Calculated properties

Y2InB2 in P-6m2, hexagonal
functional: r²SCAN
remark: the magnetic order is undecided
total magnetic moment: 0.46 μB per formula unit

CuMnSe2 in P1, triclinic
functional: r²SCAN
magnetic moment: 4.0 μB/formula unit